When orthorhombic dicalcium germanide is calculated with r2SCANh, the calculated band-gap energy is 1.0 eV.
We ran r2SCAN+rVV10 on CsGdS2 in R-3m (T = 300 K) and found that its grain-interior phonon thermal conductivity parallel to a at 100 nm grain size is 3.2 W m-1 K-1, its b-axis κph within one 100 nm crystallite is 3.2 W m-1 K-1 and its κL along c in a single 100 nm grain is 1.7 W m-1 K-1.
We ran DFT-r2SCAN on Sc4FeZn in C2/c and found that its EFG Vzz (Fe) is -4.24 ×10²¹ V/m², its ηQ(Fe) is 0.06, its EFG Vzz (Zn) is -2.31 ×10²¹ V/m², its ηQ(Zn) is 0.21, its magnitude of e²qQ/h at the Zn site is 6.82 MHz and its frequency of the uppermost Zn NQR line is 2.03 MHz.
When La3MgIn2 in P-3m1 is calculated with DFT-r2SCAN, the plasma energy ħω_p is 2.1 eV, the root-mean-square Fermi velocity is 0.26 ×10⁶ m/s, the density of states at the Fermi level for both spins is 0.76 per eV per atom, the λep is 0.46, the electron–phonon transport coupling constant λtr is 0.54 and the λtr-weighted median phonon energy is 6.5 meV.
We ran r2SCAN with HSE06 band edges on a Ta interstitial in M'-yttrium tantalate and found that its transition level (5+/4+) above Ev is 2.62 eV, its transition level (5+/4+) below Ec is 3.06 eV, its transition level (4+/3+) above Ev is 2.96 eV, its transition level (4+/3+) below Ec is 2.72 eV, its triple donor level (3+/2+) above Ev is 3.18 eV and its triple donor level (3+/2+) below Ec is 2.49 eV.
When TaNiPdPt in I-4m2 is calculated with DFT-r2SCAN, the absorption cross section per unit volume of a small sphere in water from 400 to 700 nm is 7.2 μm²/μm³ and the absorption cross section per unit volume of a small sphere in water from 700 to 1350 nm is 3.5 μm²/μm³.
We ran DFT-r2SCAN on magnesium arsenide in R-3c and found that its ratio of bulk to shear moduli (K/G) is 1.77, its longitudinal sound velocity is 5.26 km s⁻¹, its speed of sound (transverse waves) is 2.99 km s⁻¹, its mean sound speed is 3.32 km s⁻¹, its TD is 350 K and its minimum phonon thermal conductivity is 0.78 W m-1 K-1.
We ran DFT-PBEsol on K3Ag3Sb2 in R-3m and found that its mean atomic volume is 30 Å³ per atom.
When CuGe3P4 in Pmn21 is calculated with DFT-r2SCAN, the absorption cross section per unit volume of a small sphere in water from 400 to 700 nm is 8.7 μm²/μm³ and the absorption cross section per unit volume of a small sphere in water from 700 to 1350 nm is 6.0 μm²/μm³.
When Rh8Ir in I4/mmm is calculated with DFT-r2SCAN, the ρ is 13.60 g/cc, the energy relative to competing phases is 0 meV per atom, the E_coh per atom is 5.61 eV atom⁻¹ and the electronic DOS g(EF) is 1.11 per eV per atom.
When magnesium oxide (110) (rock salt type) with a sodium (110) overlayer is calculated with r2SCAN+rVV10 (remark: this method failed a lab check: a work of adhesion's change between two substrates), the work of separation W_sep is 1.23 J/m2, the min(W_sep, 2γ_metal) is 0.53 J/m2 and the equilibrium wetting angle θeq is 0 deg.
When the (001) surface of YRu2RhB2 in Cmmm (ending in half a plane of YB2 over Ru2Rh) is calculated with DFT-r2SCAN, the direction-averaged surface stress (tensile positive) is 0.3 N/m.